First-principles data

[DFT-r2SCAN] CaZn3Si (space group Imma): Drude plasma frequency = 4.77 eV, √⟨v_F²⟩ = 7.61 ×10⁵ m/s, ρλ = 17.4 ×10⁻¹⁶ Ω m², ħω_p,min = 4.27 eV, largest principal value of ω_p = 5.27 eV, product of resistivity and electron mean free path along the most favourable axis = 14.6 ×10⁻¹⁶ Ω m²
[DFT-r2SCAN] Ca4Zn3Ga5 (space group Pm): Drude plasma frequency = 3.56 eV, √⟨v_F²⟩ = 5.42 ×10⁵ m/s, ρλ = 23.2 ×10⁻¹⁶ Ω m², ħω_p,min = 2.80 eV, largest principal value of ω_p = 4.45 eV, product of resistivity and electron mean free path along the most favourable axis = 14.7 ×10⁻¹⁶ Ω m²